Computed values

PBEsol+DMFT gives TiPdPt in P63/mmc an electronic heat capacity coefficient γ of 6.720 mJ/(mol K²). PBEsol+DMFT predicts that Fe3C in P6_322, No. 182 (ε_biax = -2.25% in the (0001) plane) has an electronic heat capacity coefficient γ of 37.840 mJ/(mol K²). In the lab, unstrained Fe3C (Pnma) shows a Sommerfeld coefficient of 6.24 mJ/(mol K²). PBEsol+DMFT predicts that a (100) film of ScMnSi (about 8 Å thick (on the ordered crystal's own axes), with Fe for the outermost Mn) has an electronic heat capacity coefficient γ of 35.43 mJ/(mol K²). PBEsol+DMFT gives the (0001) surface of TiAu3Zn3 in R-3 (12.0 Å film) an electronic heat capacity coefficient γ of 12.033 mJ/(mol K²). PBEsol+DMFT predicts that the (11-20) surface of BaVF6 in R-3m (7.4 Å film) has an electronic heat capacity coefficient γ of 165.68 mJ/(mol K²). PBEsol+DMFT gives CsCoS2 in Immm (-2.4% uniaxial strain along [001]) an electronic heat capacity coefficient γ of 21.472 mJ/(mol K²). PBEsol+DMFT predicts that Ir2PtNi in Pmmm, No. 47 has an electronic heat capacity coefficient γ of 12.304 mJ/(mol K²). PBEsol+DMFT gives the (001) surface of Ca4Rh2Zn3 in C2/m (13.1 Å film) an electronic heat capacity coefficient γ of 10.629 mJ/(mol K²). PBEsol+DMFT gives CoSn2 in I4/mcm, No. 140 an electronic heat capacity coefficient γ of 4.971 mJ/(mol K²). PBEsol+DMFT predicts that W2VSnS8 in Imm2, No. 44 has an electronic heat capacity coefficient γ of 31.72 mJ/(mol K²). PBEsol+DMFT predicts that Nb4O5 in P4_2/nmc, No. 137 (under biaxial strain of -2.4% in the (110) plane, other dimensions fixed) has an electronic heat capacity coefficient γ of 4.626 mJ/(mol K²). PBEsol+DMFT predicts that V2CrIr2CuGa2 in P-4m2, No. 115 has an electronic heat capacity coefficient γ of 14.768 mJ/(mol K²).